Simulation summary

formula, space group, functional, result
ScZrMn4 intermetallic, F-43m, SevenNet-l3i5 (machine-learned potential), unit cell volume 343.5 Å³; number of formula units Z 4; volume per atom 14.31 Å³
CuSnZn2O4, C2/m, PET-OMat-S (machine-learned potential), unit-cell volume (Z = 2) 213.2 Å³; volume per atom 13.33 Å³
LiNpHfS4, Imma, r2SCAN, cell volume V 670.9 Å³; number of formula units Z 4
vanadium manganese copper silicide V10MnCuSi4, I-42m, r2SCAN, unit-cell volume (Z = 2) 400.5 Å³; volume per atom 12.52 Å³
RbKGa2O4, I-4, HSE06, unit cell volume 254.1 Å³; number of atoms in the cell 16; volume per atom 15.88 Å³
titanium germanide TiGe, F-43m, PET-MAD-S 1.6 (machine-learned potential), volume of the unit cell (8 atoms) 196.1 Å³
VRu3 intermetallic, P63/mmc, HSE06, unit cell volume (Z = 2) 105.4 Å³
CrMoRu6 intermetallic, P-6m2, MS0, volume of the unit cell (Z = 1) 107.3 Å³
CdCN2, I-42d, PET-OMat-S (machine-learned potential), unit-cell volume 558.6 Å³; number of formula units Z 8
MgZnSSe, Pmm2, PBEsol, volume of the unit cell (4 atoms) 89.87 Å³
ZrSnS4, C2/m, r²SCAN+D3(BJ), conventional cell volume (Z = 2) 276.7 Å³
TiTaRu4AlSi, R3m, HSE06, "unit-cell volume (hexagonal axes, 24 atoms) 330.2 Å³"
PmP2O6Br, P21, r²SCAN+rVV10, conventional cell volume (20 atoms) 325.8 Å³
Ti2W3 intermetallic, C2/m, PBE, volume of the unit cell (Z = 2) 161.6 Å³; volume per atom 16.16 Å³
Sr4SiGeO8, F222, SevenNet-0 (machine-learned potential), unit cell volume 901.2 Å³; number of formula units Z 4; volume per atom 16.09 Å³
HgTl intermetallic, Pm-3m, r2SCAN, volume of the unit cell (Z = 1) 56.18 Å³; volume per atom 28.09 Å³
Sc2PdAg, Fm-3m, PBEsol, unit cell volume (16 atoms) 293.4 Å³
cesium tin lead iodide Cs4SnPb3I12, Im-3m, PBEsol, unit cell volume (Z = 2) 1940 Å³; volume per atom 48.51 Å³
Ca(H2SO4)(SO4)·H2O, P-1, r²SCAN+rVV10, conventional cell volume 363.5 Å³; number of formula units Z 2; volume per atom 11.36 Å³
Ba4Bi3 intermetallic, I-43d, r²SCAN+rVV10, unit cell volume (Z = 4) 1189 Å³
Ca2ScBiO6, R-3, TPSS, volume of the conventional unit cell (hexagonal axes) 406.6 Å³; number of formula units Z 3
titanium vanadium nitride Ti2V3N5, P-6m2, PBEsol, conventional cell volume 87.85 Å³; number of atoms in the cell 10
ZrTiSi2, Pmn21, PET-OMat-S (machine-learned potential), unit cell volume (8 atoms) 131.0 Å³
rock salt SrO, -, optB86b-vdW, cell volume V (8 atoms) 137.0 Å³; volume per atom 17.12 Å³
tantalum gallium boride Ta2GaB, P63/mmc, r2SCAN, conventional cell volume 118.7 Å³; number of atoms in the cell 8; volume per atom 14.84 Å³
CaTiCu2Ge, I-4m2, revTPSS, unit-cell volume (10 atoms) 171.9 Å³
Ge8S3Se4Te, Pm, rev-vdW-DF2, volume of the conventional unit cell 371.3 Å³; number of formula units Z 1; volume per atom 23.21 Å³
magnesium cadmium zinc selenide MgCd2ZnSe4, Pm, PBEsol, volume of the unit cell (8 atoms) 209.1 Å³
TaNbCN, Imm2, rMS-RPBEl, volume of the conventional unit cell (8 atoms) 89.00 Å³
zirconium nitride ZrN, P-6m2, PBEsol, unit-cell volume 24.17 Å³; number of formula units Z 1
LiAgSr2As2, P-4m2, LDA, unit cell volume 134.6 Å³; number of atoms in the cell 6
tantalum niobium sulfide TaNbS4, P2/m, r²SCAN+D3(BJ), conventional cell volume 118.8 Å³; number of formula units Z 1